Computed values

## rock-salt CaSe (Fm-3m)
PBEsol+D3(BJ) results
unit cell volume: 195.1 Å³
number of formula units Z: 4
volume per atom: 24.39 Å³

## Y2SbTe2S (P-3m1)
MACE-MPA-0 (machine-learned potential) results
unit cell volume: 166.0 Å³
number of formula units Z: 1

## Mg4Pt2GaPb (P-6m2)
MACE-MPA-0 (machine-learned potential) results
unit cell volume (8 atoms): 157.0 Å³

## HgCd3Se2Te2 (Cmm2)
PET-OMAD-S (machine-learned potential) results
unit cell volume: 499.8 Å³
number of atoms in the cell: 16

## CdHgS2 (Cm)
GGA-PBEsol results
unit cell volume (8 atoms): 200.3 Å³
volume per atom: 25.03 Å³

## La4ScMg3 (Cmmm)
GGA-PBE results
unit cell volume: 497.9 Å³
number of atoms in the cell: 16
volume per atom: 31.12 Å³

## HfZr2Cu (P4/mmm)
GGA-PBEsol results
unit cell volume (Z = 1): 77.25 Å³

## CrMoB4 (P-6m2)
GGA-PBE results
unit cell volume (Z = 2): 102.4 Å³

## NaPbF3 (P63)
HSE06+D3 results
unit cell volume (Z = 2): 162.9 Å³

## HgGa4P4Te (R3m)
MACE-MPA-0 (machine-learned potential) results
unit cell volume (hexagonal axes, Z = 3): 696.7 Å³

## TiMoN2 (P3m1)
PET-MAD-S 1.6 (machine-learned potential) results
unit cell volume: 46.99 Å³
number of formula units Z: 1
volume per atom: 11.75 Å³

## Al2BN3 (Cmc2_1)
GGA-PBE results
unit cell volume: 213.1 Å³
number of formula units Z: 4